Task: estimate the vdW-DF2 result for PbMgSeTe (P2/m, no. 10).
Answer: conventional cell volume (8 atoms) 250.0 Å³

Task: estimate the r²SCAN+D3(BJ) result for Al2SiO5 (Cmcm).
Answer: conventional cell volume 292.2 Å³ and number of atoms in the cell 32

Task: estimate the rev-vdW-DF2 result for TeCl (P-1) (remark: doubtful: it relaxed to a cell whose proportions differ from the given one's by over 8%).
Answer: conventional cell volume (Z = 4) 236.7 Å³

Q: What does LDA give for InNbO4 (Cmmm, no. 65)?
A: The conventional cell volume is 144.0 Å³ and the number of atoms in the cell is 12.

Q: What does r2SCAN give for SrBeZr2N4 (Cmcm, no. 63)?
A: The conventional cell volume is 392.6 Å³ and the number of formula units Z is 4.

Q: What does PBE give for KNbO3 (Pm-3m, no. 221)?
A: The conventional cell volume (Z = 1) is 65.24 Å³.

Q: What does HSE12s give for Ba4Al (I4/m)?
A: The conventional cell volume (10 atoms) is 531.8 Å³.

Task: estimate the r2SCAN result for Mg3Y3RhAgAu (P-6, no. 174).
Answer: conventional cell volume 200.8 Å³ and number of atoms in the cell 9

Q: What does rVV10 give for SnCd2Zn3Te6 (P3m1, no. 156)?
A: The conventional cell volume (Z = 1) is 414.3 Å³ and the volume per atom is 34.52 Å³.

Task: estimate the PET-OMat-S (machine-learned potential) result for HfNb2CN2 (C2/c, no. 15).
Answer: conventional cell volume 275.7 Å³, number of atoms in the cell 24 and volume per atom 11.49 Å³

Task: estimate the MS-PBEl result for TaCo2Al5 (I4/mmm, no. 139).
Answer: conventional cell volume (16 atoms) 217.8 Å³

Task: estimate the PBE result for AuAgSb3 (C2, no. 5).
Answer: conventional cell volume (20 atoms) 520.4 Å³

Q: What does SevenNet-l3i5 (machine-learned potential) give for WRu2Al (Fm-3m, no. 225)?
A: The conventional cell volume (Z = 4) is 232.6 Å³ and the volume per atom is 14.54 Å³.

Task: estimate the SevenNet-l3i5 (machine-learned potential) result for Ge7Si5 (P3m1, no. 156).
Answer: conventional cell volume 268.1 Å³ and number of formula units Z 1

Task: estimate the r2SCAN result for Mo36N19 (Cm, no. 8).
Answer: conventional cell volume (Z = 2) 1305 Å³ and volume per atom 11.86 Å³

Q: What does PBEsol give for PbGeSe2 (R-3m)?
A: The conventional cell volume (hexagonal axes) is 594.2 Å³ and the number of formula units Z is 6.

Task: estimate the r2SCAN result for Mg14CuAl (P-6m2, no. 187).
Answer: conventional cell volume (Z = 1) 336.0 Å³

Task: estimate the r2SCAN result for Pt3InC (Pm-3m).
Answer: conventional cell volume 75.32 Å³, number of formula units Z 1 and volume per atom 15.06 Å³

Q: What does MACE-MPA-0 (machine-learned potential) give for Rh2O3(II)-type Fe2O3 (Pbcn)?
A: The conventional cell volume (20 atoms) is 210.3 Å³.

Task: estimate the SCAN+rVV10 result for Pb2NbO4 (I4/mmm, no. 139).
Answer: conventional cell volume (Z = 2) 209.5 Å³

Task: estimate the r²SCAN+rVV10 result for Cs3Pb2CdCl9 (P-3m1, no. 164).
Answer: conventional cell volume (15 atoms) 494.7 Å³

Task: estimate the MACE-MPA-0 (machine-learned potential) result for Ag2CuAl4 (R3m, no. 160).
Answer: conventional cell volume (hexagonal axes, 21 atoms) 334.2 Å³

Q: What does r2SCAN give for InGaO3 (R3c, no. 161)?
A: The conventional cell volume (hexagonal axes) is 330.9 Å³ and the number of atoms in the cell is 30.

Task: estimate the MACE-MPA-0 (machine-learned potential) result for W2Si3C5 (Imm2, no. 44).
Answer: conventional cell volume 231.4 Å³ and number of formula units Z 2

Task: estimate the r2SCAN result for Ir2B (P21/m, no. 11).
Answer: conventional cell volume 74.28 Å³, number of atoms in the cell 6 and volume per atom 12.38 Å³

Task: estimate the r²SCAN+rVV10 result for SrPmCdF7 (P-1, no. 2).
Answer: conventional cell volume 812.4 Å³ and number of atoms in the cell 60

Task: estimate the PBE+U result for Zn2MoO4(SeO3) (P21, no. 4).
Answer: conventional cell volume 333.1 Å³ and number of atoms in the cell 22

Task: estimate the r2SCAN result for Mg4Al (Immm, no. 71).
Answer: conventional cell volume 210.0 Å³, number of formula units Z 2 and volume per atom 21.00 Å³

Q: What does r2SCAN give for Ti2NiSi6 (Cmmm, no. 65)?
A: The conventional cell volume is 248.0 Å³ and the number of formula units Z is 2.

Q: What does r²SCAN+rVV10 give for CoCl2 (P42/nmc, no. 137)?
A: The conventional cell volume is 138.8 Å³ and the number of formula units Z is 2.

Q: What does HSE06 give for K2MgZnAu2Se4 (C222)?
A: The conventional cell volume is 554.3 Å³, the number of atoms in the cell is 20 and the volume per atom is 27.72 Å³.

Q: What does PBE give for SiSe2 (P6222, no. 180)?
A: The conventional cell volume (9 atoms) is 293.7 Å³.